Computed values

LDA predicts that ordered W0.5Mo0.5STe [P-6m2, No. 187] has a cell volume V of 121.8 Å³ and a number of atoms in the cell of 6.
r²SCAN gives CaRhIrGa2 [P4/nmm, No. 129] a unit cell volume (Z = 2) of 181.2 Å³.